Calculated properties

Task: estimate the r2SCAN with HSE06 band edges result for oxygen-site nitrogen in tetragonal TiSnO4 (I4_1md, #109) (Wyckoff position 8b at (0, 0.2, 0.24)).
Answer: no. of unpaired e⁻ (charge 0) 1 and no. of unpaired e⁻ (charge -1) 0.00

Q: What does DFT (r2SCAN) give for orthorhombic Mg6Ag5Al (Immm, #71)?
A: The imaginary part of the interband dielectric function at 0.5 eV is 68, the imaginary part of the interband dielectric function at 0.75 eV is 40, the imaginary part of the interband dielectric function at 1 eV is 22, the imaginary part of the interband dielectric function at 1.25 eV is 23, the imaginary part of the interband dielectric function at 1.5 eV is 32 and the imaginary part of the interband dielectric function at 2 eV is 21.